First-principles data

Calculations on Cd4 Mg3 S2 Se5 in R3m with PET-OMat-S (machine-learned potential) yield a unit cell volume (hexagonal axes) of 910.8 Å³ and a number of formula units Z of 3. With DFT (r2SCAN), we obtain for Ni1 Ta7 in Im-3m a conventional cell volume (16 atoms) of 273.4 Å³.